Computed values

compound, symmetry, case, theory, remark, result
filled skutterudite CeOs4P12, -, -, AM05, -, ΔEf -0.70 eV per atom
C4H6AgN3, I-42d, "(100) surface, ending in 2 H over NH2 (out of C2NH2), 2 C, 2 C (out of C2NH2) and 2 H, from the bulk band edges", r²SCAN+rVV10, -, surface ionization potential 5.62 eV
La2AsSe, Pmmn, -, HSE06, doubtful: it includes the strain energy of another functional's geometry, ΔEf -2.08 eV per atom
SrPdAgAs2, P4/nmm, -, r²SCAN, -, n(Pd 4d) per atom summed over filled states 9.2; EF-referenced center of mass of the occupied Pd 4d partial DOS -3.74 eV; n(Ag 4d) per atom summed over filled states 9.8; EF-referenced center of mass of the occupied Ag 4d partial DOS -4.78 eV; n(As 4s) per atom summed over filled states 1.8; EF-referenced center of mass of the occupied As 4s partial DOS -11.08 eV
Sn3WO6 (010) surface, C2/c, -, r²SCAN, -, surface formation energy 0.03 J/m²
Ti5As3N, P63/mcm, -, r²SCAN, -, 450 nm reflectance 50 %; 550 nm reflectance 48 %; 633 nm reflectance 53 %; 650 nm reflectance 55 %
RbClF, I4/mmm, "(001) surface, 9.2 Å film", GGA-PBEsol, -, surface ionization potential 5.91 eV
Ba5Zn4Ga (110) surface, P4/mmm, d_slab = 8.5 Å, PET-MAD-S 1.6 (machine-learned potential), -, surface formation energy 0.46 J/m²
CaSn2O4, Imma, -, r²SCAN, -, Vzz at the Ca nucleus -4.67 ×10²¹ V/m²; Ca quadrupolar asymmetry parameter ηQ 0.34; magnitude of the Ca quadrupole coupling constant 4.61 MHz; highest zero-field quadrupole resonance frequency of the Ca nuclei 0.976 MHz
"tetragonal CuGaSe2(110) covered by orthorhombic LaGaO3(001), coincidence cell 2", -, -, r²SCAN+rVV10, -, work of separation W_sep 1.22 J/m²; d_min (film–substrate) 1.89 Å; interfacial dipole -1.35 eV
Au2Sb3Xe2F19, P-1, -, r²SCAN+rVV10, -, energy above the hull (EAH) 1 meV/atom; atomization energy per atom 3.23 eV per atom; calculated density 5.24 g/cm³; formation energy per atom including spin-orbit coupling -1.965 eV per atom
double perovskite tricalcium tungstate, -, temperature: 300, HSE06, -, "largest eigenvalue of the κl tensor at 300 K (HSE06 + BTE) 2.45 W/(m·K); HSE06-BTE average κ_lat at 300 K with no isotope scattering 2.32 W/(m·K); 4ph share of the total scattering rate of heat-carrying phonons at 300 K (HSE06 phonon BTE) 20.6 %; thermal-conductivity-weighted median phonon mean free path at 300 K from HSE06 BTE calculations 15.1 nm; a-axis lattice thermal conductivity at 300 K (BTE, HSE06) 2.22 W/(m·K); κph,b (300 K, HSE06 BTE) 2.29 W/(m·K)"